First-principles data

When aluminum hafnium silicon oxide glass (Hf/(Al+Hf+Si) = 0.37, Si/(Al+Hf+Si) = 0.25) is calculated with r²SCAN with HSE06's shift (remark: a learned potential made the glass), the calculated optical gap E_opt from Tauc extrapolation is 6.076 eV and the refractive index at a wavelength of 633 nm is 1.775.